GGA-PBEsol gives CaAu (Pm-3m) (wavelength: 633, thickness: 10) a smallest principal plasma frequency ħω_p of 6.93 eV, an intermediate-to-maximum principal plasma frequency ratio of 1, an optical reflectivity at a wavelength of 633 nm of 43 %, a plasmonic quality factor −ε<sub>1</sub>/ε<sub>2</sub> at 633 nm of 0.38, a L* value of 70 and an a* value of 0.00.

GGA-PBEsol gives Ba<sub>5</sub>Mg<sub>30</sub>P<sub>7</sub> (P4/mmm) (wavelength: 532, thickness: 10) a smallest principal plasma frequency ħω_p of 0.31 eV, an intermediate-to-maximum principal plasma frequency ratio of 1, an optical reflectivity at a wavelength of 532 nm of 66 %, a plasmonic quality factor −ε<sub>1</sub>/ε<sub>2</sub> at 532 nm of 1.20, a L* value of 86 and an a* value of 0.00.

GGA-PBEsol predicts that PdCuZn<sub>2</sub> (Fm-3m) (wavelength: 633, thickness: 10) has a smallest principal plasma frequency ħω_p of 8.98 eV, an intermediate-to-maximum principal plasma frequency ratio of 1, an optical reflectivity at a wavelength of 633 nm of 92 %, a plasmonic quality factor −ε<sub>1</sub>/ε<sub>2</sub> at 633 nm of 6.58, a L* value of 89 and an a* value of 6.

r2SCAN+rVV10 predicts that Lu<sub>2</sub>PtCO<sub>2</sub> (Immm) has a smallest principal plasma frequency ħω_p of 0.57 eV, a flat-surface absorptance averaged over the solar spectrum of 57 %, a plasmonic quality factor −ε<sub>1</sub>/ε<sub>2</sub> at 633 nm of 0.22, an optical reflectivity at a wavelength of 633 nm of 47 % and a difference in reflectivity between polarization directions at a wavelength of 633 nm of 72 points.

r²SCAN gives YHfN<sub>2</sub> (R-3m) a smallest principal plasma frequency ħω_p of 6.22 eV, a flat-surface absorptance averaged over the solar spectrum of 27 %, a plasmonic quality factor −ε<sub>1</sub>/ε<sub>2</sub> at 633 nm of 4.98, an optical reflectivity at a wavelength of 633 nm of 87 %, a difference in reflectivity between polarization directions at a wavelength of 633 nm of 7 points and an intermediate-to-maximum principal plasma frequency ratio of 0.92.

GGA-PBEsol predicts that NaCaCu<sub>2</sub>Sb<sub>4</sub> (P4mm) (wavelength: 633, thickness: 10) has a smallest principal plasma frequency ħω_p of 2.94 eV, an intermediate-to-maximum principal plasma frequency ratio of 1, a width of the transparency window above the lowest plasmon of 0.00 eV, an optical reflectivity at a wavelength of 633 nm of 69 %, a plasmonic quality factor −ε<sub>1</sub>/ε<sub>2</sub> at 633 nm of 1.32 and a L* value of 81.

r²SCAN predicts that LiZr<sub>3</sub>C<sub>2</sub>O<sub>2</sub> (R-3m) (wavelength: 633, thickness: 10) has a smallest principal plasma frequency ħω_p of 0.54 eV, an intermediate-to-maximum principal plasma frequency ratio of 1, a width of the transparency window above the lowest plasmon of 0.07 eV, an optical reflectivity at a wavelength of 633 nm of 41 %, a plasmonic quality factor −ε<sub>1</sub>/ε<sub>2</sub> at 633 nm of 0.00 and a L* value of 65.

r²SCAN predicts that TcRu<sub>2</sub>RhB<sub>6</sub> (P-6m2) (wavelength: 633, thickness: 10) has a smallest principal plasma frequency ħω_p of 2.51 eV, an optical reflectivity at a wavelength of 633 nm of 46 %, a plasmonic quality factor −ε<sub>1</sub>/ε<sub>2</sub> at 633 nm of 0.00, a L* value of 73, an a* value of 1 and a CIELAB b* of 1.